DFT results

r2SCAN predicts that Cr2Co21B6 (Fm-3m) has a unit cell volume of 1122 Å³, a number of formula units Z of 4 and a volume per atom of 9.670 Å³.
PET-OMat-S (machine-learned potential) gives Ge2SeTe (Cm) a unit cell volume of 631.9 Å³ and a number of atoms in the cell of 24.